Computed values

B5 Ba3 O14 P1 Zn1 (Pmn2<sub>1</sub>)
functional: HSE06
ε<sub>inf</sub>: 2.79
real part of the refractive index: 1.67
refractive index anisotropy (Δn): 0.035
normal-incidence reflectance below the band gap: 0.063
electronic polarizability: 27.0 Å³ per formula unit
lab value: size of the birefringence = 0.033 (single crystal, at 1064 nm, minimum deviation)

CsFe2F6 (Pnma)
functional: r2SCAN+U
ΔE<sub>f</sub>: -2.77 eV atom⁻¹

crystalline Zr<sub>3</sub>AlN<sub>4</sub>–amorphous HfO<sub>2</sub> interface, with 7 O/nm² at the interface
functional: r2SCAN
remark: a learned potential made the glass
work function of the metal surface exposed by separating the interface: 5.136 eV

B4 Mn1 Ti3 (Pmmm)
functional: r2SCAN
mean Bader effective charge Q<sub>B</sub> of Ti: 1.46 e
mean Bader effective charge Q<sub>B</sub> of Mn: -0.68 e
mean Bader effective charge Q<sub>B</sub> of B: -0.93 e